DFT results

Formula	Symmetry	System	Theory	Remark	Result
MoAl4	Cm	for T = 600 K	r2SCAN meta-GGA	metallic, and in good metals electrons carry most of the heat; the lattice part leaves out scattering by electrons, so may be too high	lattice contribution to the thermal conductivity 2.3 W m⁻¹ K⁻¹; isotopically pure κph 2.3 W m⁻¹ K⁻¹; lattice thermal conductivity of a polycrystal with 100 nm grains 2.0 W m⁻¹ K⁻¹; phonon thermal diffusivity 0.92 mm²/s; isochoric heat capacity per unit volume 2.53 MJ/(m³ K); mode-heat-capacity-weighted average anharmonic linewidth as a percentage of frequency 3.3
stannite Cu2HgSnSe4	I-42m	at 300 K	r2SCAN meta-GGA	-	κL,a 1.9 W m⁻¹ K⁻¹; lattice thermal conductivity κl in the b direction 1.9 W m⁻¹ K⁻¹; lattice thermal conductivity along [001] 1.5 W m⁻¹ K⁻¹
tricalcium silicate	P63mc	for T = 300 K	r2SCAN meta-GGA	-	lattice contribution to the thermal conductivity 3.5 W m⁻¹ K⁻¹; isotopically pure κph 3.5 W m⁻¹ K⁻¹; lattice thermal conductivity of a polycrystal with 100 nm grains 2.9 W m⁻¹ K⁻¹; phonon thermal diffusivity 1.5 mm²/s; isochoric heat capacity per unit volume 2.28 MJ/(m³ K); mode-heat-capacity-weighted average anharmonic linewidth as a percentage of frequency 2.5
NaBa3TaS6	R-3c	for T = 600 K	r2SCAN+rVV10	-	κL,a 0.95 W m⁻¹ K⁻¹; lattice thermal conductivity κl in the b direction 0.95 W m⁻¹ K⁻¹; lattice thermal conductivity along [001] 0.94 W m⁻¹ K⁻¹